First-principles data

crystal & space group & functional & remark & net magnetic moment [μB per formula unit] \\
\hline
Co1 Rh1 & R$\bar{3}$m, rhombohedral & PW91 & another spin order may be lower & 2.15 \\